## Na₂MnP₂O₇ (space group No. 2)
r2SCAN+U results
elastic constant (C45): 4.4 GPa
elastic constant (C46): -1.7 GPa
elastic constant (C56): 9.0 GPa

## HfZrW₂V₄Ge₄ (space group No. 107)
r2SCAN results
lowest optical phonon at the zone centre (negative if imaginary): 78.24 cm⁻¹

## MgF₂(101) [P4₂/mnm]/NbBO₄(110) [I4₁/amd]
r2SCAN+rVV10 with HSE06 band edges results
valence offset (film less substrate): -3.08 eV
conduction offset (film less substrate): 2.25 eV

## Cs₃RbTe₂ (space group No. 115), ε_biax = +1.5% in the (001) plane
vdW-DF3-opt1 results
volume: 55.4 Å³/atom

## K2Pb3O4 (space group P1), neutral Pb vacancy, Pb-rich
r2SCAN results
formation energy: 2.38 eV

## NiAl(110) [Pm3̄m] deposited on NbB₂(101̄1) [P6/mmm]
r2SCAN+rVV10 results
work of separation: 2.92 J/m²
shortest distance across: 2.02 Å
contact potential: 0.499 eV

## YCoAl₅ (space group No. 123)
r2SCAN results
nearest neighbours (Co–Al): 2.45 Å
nearest neighbours (Y–Al): 2.96 Å

## Nb₂VSi₂ (space group No. 127)
PBEsol results
volume: 14.7 Å³/atom

## Ba3BeON2 (space group P4/mmm)
r2SCAN results
distance to the next valence band: 0.00 eV

## SrRh₂Ga₂ (space group No. 129)
r2SCAN results
field gradient Vzz (Sr): -0.72 ×10²¹ V/m²
field gradient's asymmetry (Sr): 0.00
quadrupole coupling size (Sr): 5.29 MHz
highest NQR line (Sr): 0.882 MHz

## Ta₇C₆Bi₂ (space group No. 164)
r2SCAN results
net magnetic moment: 0.00 μB/atom

## La4Mg3Ni2 (space group P2/m)
r2SCAN results
interband ε2 (0.5 eV): 68
interband ε2 (0.75 eV): 53
interband ε2 (1 eV): 39
interband ε2 (1.25 eV): 27
interband ε2 (1.5 eV): 21
interband ε2 (2 eV): 18